Formula & Space group & Theory & Remark & Result \\
\hline
ZrHf$_2$Se$_3$S$_3$ & Cm & rev-vdW-DF2 & - & cell volume 425.7 Å³; number of formula units Z 2 \\
Ti$_3$Ta$_3$C$_4$N$_2$ & P4mm & SG4 & - & unit cell volume (Z = 1) 123.5 Å³ \\
Th3Ru2PtAl3 & P-62m & r²SCAN & - & unit-cell volume (9 atoms) 184.2 Å³ \\
RuPt & Pmn21 & r²SCAN & - & cell volume (Z = 4) 115.9 Å³; volume per atom 14.48 Å³ \\
LaNi$_2$Zn & P6$_3$/mmc & GGA-PBE & - & cell volume V (Z = 6) 399.5 Å³ \\
TlTaSe$_3$ & Pnma & r2SCAN+rVV10 & - & unit cell volume (20 atoms) 513.6 Å³ \\
ordered Sr$_{1.5}$Ca$_{1.5}$PN & R32 & GGA-PBEsol & - & conventional cell volume (hexagonal axes) 677.4 Å³; number of atoms in the cell 30 \\
V5Cr & P4/mmm & PET-OMat-S (machine-learned potential) & - & volume of the unit cell 78.49 Å³; number of formula units Z 1 \\
Sc$_3$Hf & Pm-3m & GGA-PBE & - & cell volume 94.52 Å³; number of formula units Z 1 \\
Ti2Se & P4/nmm & DFT-LDA & doubtful: it relaxed to a cell whose proportions differ from the given one's by over 8% & unit-cell volume 99.01 Å³; number of atoms in the cell 6; volume per atom 16.50 Å³ \\
beta-FeP4 & C2/c & r²SCAN & - & unit cell volume (Z = 8) 579.2 Å³ \\
Ga$_2$TeSe & P6$_3$mc & vdW-DF2 & - & cell volume V 258.1 Å³; number of formula units Z 2; volume per atom 32.26 Å³ \\
ZrTe3Se & Ama2 & r²SCAN & - & volume of the unit cell (Z = 4) 616.1 Å³; volume per atom 30.81 Å³ \\
CaCu$_2$GeS$_4$ & I-42m & r²SCAN & - & unit cell volume (16 atoms) 326.6 Å³ \\
FeCo$_5$Ge$_3$ & P6$_3$/mcm & GGA-PBEsol & - & volume of the unit cell (18 atoms) 204.6 Å³ \\
CdSiN2 & I-42d & r2SCAN+D3(BJ)-ATM & - & unit-cell volume (Z = 4) 186.9 Å³ \\
Ba$_2$Bi$_2$O$_5$ & P2$_1$/c & HSE & - & cell volume 344.2 Å³; number of atoms in the cell 18 \\
MgCd$_4$S$_4$Te & R3m & r²SCAN & - & unit cell volume (hexagonal axes) 797.9 Å³; number of formula units Z 3 \\
paraelectric hexagonal YMnO$_3$ & P6$_3$/mmc & GGA-PBE & - & unit-cell volume (Z = 2) 127.5 Å³; volume per atom 12.75 Å³ \\
Li$_2$TeO$_3$ & P321 & r²SCAN & - & unit-cell volume 154.5 Å³; number of atoms in the cell 12 \\
CsCaHClF & Pmmm & vdW-DF-cx & - & unit cell volume 118.1 Å³; number of atoms in the cell 5 \\
WAs & I4$_1$md & HISS+SOC & - & volume of the unit cell 126.3 Å³; number of formula units Z 4 \\
moncheite (PtTe$_2$) & - & GGA-PBEsol & - & unit cell volume (Z = 1) 72.69 Å³ \\
tetragonal CHN & I4mm & rVV10 & doubtful: two programs disagree under rVV10 & cell volume V 75.96 Å³; number of formula units Z 2 \\
Sc2ZrIn & P4/mmm & DFT-LDA & - & unit cell volume 85.84 Å³; number of formula units Z 1 \\
InLa$_2$Zn$_3$Al$_4$ & P-4m2 & GGA-PBEsol & - & cell volume (10 atoms) 202.1 Å³ \\
Li3LaAs2 & P-3m1 & PET-MAD-S 1.6 (machine-learned potential) & - & unit-cell volume 115.1 Å³; number of atoms in the cell 6 \\
CoTi2 & Fm-3m & optB88-vdW & - & conventional cell volume 192.8 Å³; number of atoms in the cell 12 \\
BiTaMo$_2$O$_{11}$ & R3 & r2SCAN+rVV10 & - & unit cell volume (hexagonal axes) 688.5 Å³; number of formula units Z 3 \\
ordered Ba$_{0.5}$Sr$_{0.5}$TiO$_3$ & Amm2 & CHGNet 0.3.0+D3(BJ) (machine-learned potential) & - & volume of the conventional unit cell (20 atoms) 251.4 Å³ \\
Zr$_4$V$_3$CrGe$_4$ & C2/m & HSE & - & cell volume (Z = 2) 395.7 Å³; volume per atom 16.49 Å³ \\
Sr2ZrPbO6 & Amm2 & CHGNet 0.3.0 (machine-learned potential) & - & unit cell volume 307.5 Å³; number of formula units Z 2 \\